Calculated properties

DFT-r2SCAN gives MoTi₂B₆ (P6/mmm) a magnetic moment of 0.00 μB/formula unit.
r²SCAN+SOC predicts that Ti2NiAl3 (P63/mmc) has a magnetic moment of 2.50 μB/formula unit.
r²SCAN+rVV10 predicts that Mg₄NdTe₅ (P6̄m2) (remark: 4f moments left out; the magnetic order is undecided) has a magnetic moment of 1.0 μB/formula unit.
optB86b-vdW predicts that Nb₂La₃N₆ (I4/mmm) has a magnetic moment of 0.00 μB/formula unit.